Calculated properties

With HSE06, corrected for spin-orbit coupling, we obtain for Cs2In2O16Te6 (P-1) a computed minimum direct energy gap of 4.47 eV.
With HSE, we obtain for MnNa5S4 (Pmmn) a computed minimum direct energy gap of 1.11 eV.